## Zr6MoBi2 (space group P-62m)
r2SCAN meta-GGA results
partial DOS of Zr 4d states at EF per eV and Zr atom: 0.68
partial DOS of Mo 4d states at EF per eV and Mo atom: 0.49
partial DOS of Bi 6s states at EF per eV and Bi atom: 0.005
partial DOS of Bi 6p states at EF per eV and Bi atom: 0.073